DFT results

r2SCAN predicts that monoclinic Ni6Al3Si (P21/m, No. 11) has a CIELAB lightness L* of 75, a color coordinate a* of 1, a colour coordinate b* of 7 and a chroma C* of 7.

r2SCAN gives the (001) surface of tetragonal Fe5B3 (I4/mcm, No. 140) a γ_surf of 2.56 J m-2.

r2SCAN + SOC gives electrons in the conduction band of orthorhombic Sn(SCN)F (Pnma, No. 62) a Seebeck coefficient S at T = 900 K and doping concentration 1e+18 cm⁻³ of -734 uV/K, a Seebeck coefficient S at T = 900 K and doping concentration 1e+19 cm⁻³ of -536 uV/K, a Seebeck coefficient S at T = 900 K and doping concentration 1e+20 cm⁻³ of -338 uV/K and a Seebeck coefficient S at T = 900 K and doping concentration 1e+21 cm⁻³ of -146 uV/K.

r2SCAN+U gives monoclinic Na2TlMnO4 (P2/m, No. 10) an abs(m_spin) on Mn (SOC) of 3.39 μB.

r2SCAN predicts that monoclinic Sr8In2Sn (C2/m, No. 12) has an In atomic magnetic moment μ(In) of -0.05 μB and a Sn atomic magnetic moment μ(Sn) of -0.09 μB.

r2SCAN gives tetragonal Ni4Ga3Al (P4/mmm, No. 123) a number of 3p electrons per aluminum atom in filled states of 2.4 and an Al 3p-band center vs. E_F (occupied states) of -4.67 eV.

r2SCAN gives orthorhombic Ba2UO5 (Pnma, No. 62) a magnetic moment of 0.00 Bohr magnetons per atom.

PBE0-1/3 predicts that orthorhombic MnTe (manganese telluride) (Cmc21, No. 36) (under uniaxial strain of +0.8% in the [100] direction) has a magnetic moment of 0.00 Bohr magnetons per atom.

PBEsol, with the gap widened to HSE06's gives SrSn3S4 (R3m) (carriers: holes) an electronic dielectric constant with a scissor shift to the HSE06 band gap of 9.3 and a static dielectric constant with the band gap corrected to the HSE06 value of 20.3.

r2SCAN gives monoclinic CaAs2O6 (C2/c, No. 15) a m_e* at 8° from c of 0.42 mₑ, a m_e* along b of 0.44 mₑ and a m_n* at 8° to the bc-plane normal of 0.58 mₑ.

HSE06 gives rhombohedral InSbTeSe2 (R3m, No. 160) a calculated lowest direct bandgap of 0.90 eV.

PBEsol gives monoclinic YScAl2N4 (C2/m, No. 12) a formation energy per atom of -1.49 eV atom⁻¹.

r2SCAN predicts that the (11-20) surface of rhombohedral HfTi3C2N2 (R3m, No. 160) (6.1 Å thick film) has a density of states within about 0.2 eV of the Fermi energy of 0.505 states/eV per atom.

r2SCAN predicts that tetragonal Ca2NiAl4Si2 (I4/mmm, No. 139) has a Ni–Al nearest-neighbor distance of 2.44 angstrom, an Al–Si nearest-neighbor distance of 2.66 angstrom and a Ca–Si nearest-neighbor distance of 3.00 angstrom.

HSEsol gives Ta2Nb4Mo3W3 (Cm) a volume of 16.2 Å^3/atom.

r2SCAN+U predicts that K3CrW2O9 (P-3m1) has an electron density-of-states effective mass of 3.0 mₑ, an effective density of states in the conduction band at 300 K of 1.3e+20 per cm³, an E(next same-spin CB) − E(lowest CB) of 0.07 eV, an effective mass of a hole (m*_h) of 3.1 mₑ, a density-of-states mass m_d* for holes of 6.1 mₑ and a 300 K effective density of valence-band states N_V of 3.8e+20 per cm³.

r2SCAN gives tetragonal MgRhCu2 (P4/mmm, No. 123) an ε_2^inter(3 eV) of 11 and an ε_2^inter(5 eV) of 6.1.

HSE06 gives O on P's site in MgP4 (P21/c) (site 4e at 0.25 0.21 0.75) (remark: further charges may be stable) a (+/−) transition level above the valence band of 0.67 eV and a (+/−) transition level below the conduction band of 0.53 eV.

r2SCAN + SOC predicts that β-hafnium nitride iodide (remark: The undoped crystal's own electrons and holes change the coefficient by 10 μV/K or more up to 10¹⁸ per cm³ at 900 K, and the second set's often at heavier doping and lower temperature too. Those values hang on the gap, and on giving electrons and holes the same relaxation time. r2SCAN usually makes a gap too narrow. HSE06 gives these bands a gap of 1.32 eV) has a ratio of a-axis electrical conductivity to relaxation time at 600 K without doping of 0.0036 ×10¹⁸ per Ω m s, a ratio of a-axis electrical conductivity to relaxation time at 900 K without doping of 0.088 ×10¹⁸ per Ω m s, an intrinsic c-axis conductivity per unit relaxation time (σ_c/τ) at T = 600 K of 0.00031 ×10¹⁸ per Ω m s and an intrinsic c-axis conductivity per unit relaxation time (σ_c/τ) at T = 900 K of 0.0061 ×10¹⁸ per Ω m s.

PBEsol gives orthorhombic NbPd2 (Immm, No. 71) a formation energy per atom of -0.46 eV atom⁻¹.

MS-B86bl predicts that triclinic Pt3Ag2 (P1, No. 1) has a density of states within about 0.4 eV of the Fermi energy of 0.861 states/eV per atom.

r2SCAN predicts that tetragonal Mg7InSn2 (I4/mmm, No. 139) has a N(E_F) of 0.18 per eV per atom.

HSE06, as a correction to r2SCAN+rVV10 predicts that the (010) surface of orthorhombic Ga3AlO6 (Pna21, No. 33) has a surface HSE06 ionisation potential (IP) of 9.10 eV and a surface electron affinity (EA) from the HSE06 hybrid functional of 4.26 eV.

r2SCAN + SOC gives rhombohedral AgBiS2 (silver bismuth sulfide) (R-3m, No. 166) (remark: The undoped crystal's own electrons and holes change the coefficient by 10 μV/K or more up to 10¹⁹ per cm³ at 600 K and up to 10²⁰ at 900 K, and the second set's often at heavier doping and lower temperature too. Those values hang on the gap, and on giving electrons and holes the same relaxation time. r2SCAN usually makes a gap too narrow. HSE06 gives these bands a gap of 0.67 eV) an intrinsic a-axis thermopower at 300 K of -84 uV/K, an intrinsic a-axis thermopower at 600 K of 24 uV/K, an intrinsic a-axis thermopower at 900 K of 70 uV/K, an undoped c-axis Seebeck coefficient at 300 K of 751 uV/K, an undoped c-axis Seebeck coefficient at 600 K of 564 uV/K and an undoped c-axis Seebeck coefficient at 900 K of 450 uV/K.

r2SCAN+rVV10 with HSE06 band edges predicts that Br_Se in rhombohedral Mg2P2Se6 (R-3, No. 148) (under the most favorable growth conditions for the defect) has a formation energy ΔE_f with the Fermi level at the center of the bandgap of 1.35 eV.

r2SCAN gives monoclinic Cu3Ag (C2/m, No. 12) an ε_2^inter(3 eV) of 6.1 and an ε_2^inter(5 eV) of 5.3.

r2SCAN+rVV10 gives monoclinic K2SrNpCl8 (P2/m, No. 10) a b-axis hole effective mass of 1.2 mₑ, a hole effective mass along the c axis of 1.5 mₑ and a hole effective mass perpendicular to the bc plane of 3.3 mₑ.

r2SCAN+rVV10 gives triclinic C15H10ClNO (P-1, No. 2) a size of the N NMR quadrupolar coupling C_Q of 5.91 MHz, a highest nuclear quadrupole resonance frequency of nitrogen of 5.39 MHz, an EFG V_zz (Cl) of 34.5 ×10²¹ V/m², an EFG asymmetry parameter η at the Cl site of 0.13, a size of the Cl NMR quadrupolar coupling C_Q of 68.1 MHz and a highest nuclear quadrupole resonance frequency of chlorine of 34.2 MHz.

rVV10 gives triclinic C6H8B2Te4 (P-1, No. 2) a CBM effective mass of 1.22 mₑ.

r2SCAN gives trigonal LaMgPd2Ge2 (P-3m1, No. 164) a number of 4s electrons per germanium atom in filled states of 1.5, a Ge 4s-band center vs. E_F (occupied states) of -8.78 eV, a number of 4p electrons per germanium atom in filled states of 3.1 and a Ge 4p-band center vs. E_F (occupied states) of -2.83 eV.

HSE06 gives the Ga_Ti–Mg_Ti complex in rutile titanium dioxide (P42/mnm, No. 136) (remark: sensitive to the host's soft mode; the host may rearrange around Ga_Ti–Mg_Ti(+2); Ga_Ti–Mg_Ti(0) may not be converged) a (2+/0) transition level above the valence band of 0.26 eV and a (2+/0) transition level below the conduction band of 3.13 eV.

r2SCAN predicts that tetragonal Sc5Rh4Ir (P4/mmm, No. 123) has an ε_2^inter(3 eV) of 6.0 and an ε_2^inter(5 eV) of 15.